DFT results

Calculations on Hf2SbSe6 [P-31m, #162] with r²SCAN+rVV10, harmonic, at constant volume yield a harmonic phonon specific heat Cph at 298 K using the r2SCAN functional of 216.0 J/(mol K).

With r²SCAN, we obtain for Zr2Ru5InB2 (zirconium ruthenium indium boride) [P4/mbm, #127] a formation energy relative to the convex hull of 0.0 meV atom⁻¹, an energy of cohesion of 6.34 eV atom⁻¹, a D(EF) of 0.63 per eV per atom, a bare Sommerfeld coefficient of 14.9 mJ/(mol K²) and a mass density of 9.80 g/cm3.

With r²SCAN, we obtain for the Ba-Mg-Ga compound BaMg6Ga2 [P4/mmm, #123] a formation energy relative to the convex hull of 15 meV atom⁻¹, an energy of cohesion of 2.22 eV atom⁻¹, a D(EF) of 0.37 per eV per atom, a bare Sommerfeld coefficient of 7.92 mJ/(mol K²) and a mass density of 3.20 g/cm3.

With r²SCAN+rVV10, we obtain for Sn20.4In10.9Ge3.9O64.9 glass (remark: a learned potential made the glass) a S_vib(300 K) of 2.43 k_B per atom and a vibrational zero-point energy of 67.8 meV atom⁻¹.

Calculations on Ca2MgAs2 [Cmc21] with r²SCAN+rVV10 yield a molar heat capacity at constant volume at 50 K of 32.0 J/(mol K), a molar heat capacity at constant volume at 100 K of 76.5 J/(mol K), a molar heat capacity at constant volume at 200 K of 108.0 J/(mol K), a molar heat capacity at constant volume at 298 K of 116.5 J/(mol K), a molar heat capacity at constant volume at 600 K of 122.5 J/(mol K) and a molar heat capacity at constant volume at 1000 K of 124.0 J/(mol K).

Calculations on La3NiSn7 [Amm2] with r²SCAN yield a formation energy relative to the convex hull of 9 meV atom⁻¹, an energy of cohesion of 4.23 eV atom⁻¹, a D(EF) of 0.41 per eV per atom, a bare Sommerfeld coefficient of 10.7 mJ/(mol K²), a mass density of 7.36 g/cm3 and a formation energy E_f calculated with spin–orbit coupling (SOC) of -0.657 eV atom⁻¹.

Calculations on KCo(HCO2)3 [C2/c] with r²SCAN+U yield a molar heat capacity at constant volume at 50 K of 48 J/(mol K), a molar heat capacity at constant volume at 100 K of 116 J/(mol K), a molar heat capacity at constant volume at 200 K of 174 J/(mol K), a molar heat capacity at constant volume at 298 K of 200 J/(mol K), a molar heat capacity at constant volume at 600 K of 260 J/(mol K) and a molar heat capacity at constant volume at 1000 K of 300 J/(mol K).

With r²SCAN, we obtain for the Li-Ag-Bi compound Li2AgBi [F-43m, #216] a formation energy relative to the convex hull of 31 meV atom⁻¹, an energy of cohesion of 2.47 eV atom⁻¹, a D(EF) of 0.008 per eV per atom, a bare Sommerfeld coefficient of 0.076 mJ/(mol K²), a mass density of 7.01 g/cm3 and a formation energy E_f calculated with spin–orbit coupling (SOC) of -0.369 eV atom⁻¹.

Calculations on ordered YAgSe0.5S1.5 [Cm, #8] with r²SCAN yield a molar heat capacity at constant volume at 50 K of 35.6 J/(mol K), a molar heat capacity at constant volume at 100 K of 66.4 J/(mol K), a molar heat capacity at constant volume at 200 K of 88.4 J/(mol K), a molar heat capacity at constant volume at 298 K of 94.4 J/(mol K), a molar heat capacity at constant volume at 600 K of 98.4 J/(mol K) and a molar heat capacity at constant volume at 1000 K of 99.2 J/(mol K).

With r²SCAN, we obtain for the Ti-Nb-Ir compound TiNb2Ir9 [P-3m1, #164] a direction-averaged CLTE at 300 K of 6.277 ppm/°C, a macroscopic Grüneisen parameter at 300 K of 2.328, an isobaric heat capacity Cp at T = 300 K of 291.4 J/(mol K) and a 298.15 K entropy of 398.2 J/(mol K).

With r²SCAN, we obtain for Au8Al3 with 1/12 substitution of Al atoms by Ga a volume change on formation from the elements of -2.27 %, a ΔHf of -0.2591 eV/atom and a formation energy relative to competing phases of 0.0020 eV/atom.

Calculations on Cu2Cr3TaS8 (copper chromium tantalum sulfide) [Pm, #6] with r²SCAN yield a formation energy relative to the convex hull of 82 meV atom⁻¹, an energy of cohesion of 4.45 eV atom⁻¹, a D(EF) of 0.17 per eV per atom, a bare Sommerfeld coefficient of 5.7 mJ/(mol K²), a mass density of 4.76 g/cm3 and a formation energy E_f calculated with spin–orbit coupling (SOC) of -0.889 eV atom⁻¹.

Calculations on GdScBr6 [C2] with r²SCAN+rVV10 yield a molar heat capacity at constant volume at 50 K of 96.8 J/(mol K), a molar heat capacity at constant volume at 100 K of 152.8 J/(mol K), a molar heat capacity at constant volume at 200 K of 184.8 J/(mol K), a molar heat capacity at constant volume at 298 K of 192.8 J/(mol K), a molar heat capacity at constant volume at 600 K of 197.6 J/(mol K) and a molar heat capacity at constant volume at 1000 K of 199.2 J/(mol K).

Calculations on Sc2AuSi2 (scandium gold silicide) [P4/mbm, #127] with r²SCAN yield a formation energy relative to the convex hull of 11 meV atom⁻¹, an energy of cohesion of 4.98 eV atom⁻¹, a D(EF) of 0.47 per eV per atom, a bare Sommerfeld coefficient of 5.60 mJ/(mol K²), a mass density of 6.54 g/cm3 and a formation energy E_f calculated with spin–orbit coupling (SOC) of -0.836 eV atom⁻¹.

With r²SCAN, we obtain for AgF6Po [Fm-3m, #225] a formation energy relative to the convex hull of 60 meV atom⁻¹, an energy of cohesion of 3.19 eV atom⁻¹, a D(EF) of 0.17 per eV per atom, a bare Sommerfeld coefficient of 3.28 mJ/(mol K²), a mass density of 4.38 g/cm3 and a formation energy E_f calculated with spin–orbit coupling (SOC) of -1.803 eV atom⁻¹.

Calculations on In3CrF6 [R-3] with r²SCAN+U yield a lattice vibrational entropy at 50 K of 67 J/(mol K), a lattice vibrational entropy at 100 K of 146 J/(mol K), a lattice vibrational entropy at 200 K of 266 J/(mol K), a lattice vibrational entropy at 298 K of 351 J/(mol K), a lattice vibrational entropy at 600 K of 515 J/(mol K) and a lattice vibrational entropy at 1000 K of 640 J/(mol K).